Computed values

PBE gives tetragonal perovskite BaTiO3 a volume of the unit cell (Z = 1) of 67.52 Å³.

r2SCAN+D4 gives Cs3OI (space group #221) a conventional cell volume of 199.9 Å³ and a number of formula units Z of 1.

PW91 predicts that wurtzite ZnSe (space group P63mc) has a volume of the conventional unit cell of 94.44 Å³, a number of atoms in the cell of 4 and a volume per atom of 23.61 Å³.

SevenNet-0 (machine-learned potential) predicts that ScMn4Al8 (space group I4/mmm) has a cell volume V of 384.7 Å³ and a number of formula units Z of 2.